DFT results

* YSiHBrF$_3$ [P2/m, No. 10]: r²SCAN volume of the unit cell 560.6 Å³, number of atoms in the cell 28
* potassium alanate (KAlH$_4$) [I4$_1$/a, No. 88]: PBE unit cell volume (Z = 4) 374.6 Å³
* Sn$_6$AgNi [P$\bar{3}$, No. 147]: PET-OMat-S (machine-learned potential) unit cell volume 593.8 Å³, number of formula units Z 3, volume per atom 24.74 Å³
* TaRhCoCd [I-4m2]: PBEsol cell volume V (Z = 2) 117.4 Å³